DFT results

## Sr3As2O8 (space group R-3m)
PBEsol results
highest zone-centre vibration of the computed cell: 852.6 cm⁻¹

## ThZr2O6 (space group C2/m)
r2SCAN results
highest zone-centre vibration of the computed cell: 718.8 cm⁻¹

## B₄Se₄ClF₃ (space group Amm2)
HSE06+D3 results
highest zone-centre vibration of the computed cell: 1366 cm⁻¹
energy of mixing from BSeF and BSeCl in the Amm2 structure: 1.326 meV/atom

## MgCd₃At₈ (space group I-42m)
HSE06+D3 results
highest zone-centre vibration of the computed cell: 265.2 cm⁻¹
energy of mixing from MgAt2 and CdAt2 in the P42/nmc structure: 0.400 meV/atom

## Rb₆OTe₂ (space group P-3m1)
r2SCAN+D3(BJ)-ATM results
highest zone-centre vibration of the computed cell: 267.8 cm⁻¹

## GaP (space group P4₂/mnm)
r2SCAN+D3(BJ) results
highest zone-centre vibration of the computed cell: 405.9 cm⁻¹

## Ga₃AsN₂ (space group Cmc2₁)
PBEsol results
highest zone-centre vibration of the computed cell: 597.4 cm⁻¹
energy of mixing from GaN and GaAs in the P63mc structure: 154.9 meV/atom

## MgCd2SeTe2 (space group P3m1)
PBEsol results
highest zone-centre vibration of the computed cell: 253.9 cm⁻¹

## CaMg₂ZnBi₂N₆ (space group P1)
r2SCAN results
highest zone-centre vibration of the computed cell: 666.4 cm⁻¹
energy of mixing from CaMg3Bi2N6 and CaZn3Bi2N6 in the P1 structure: 4.488 meV/atom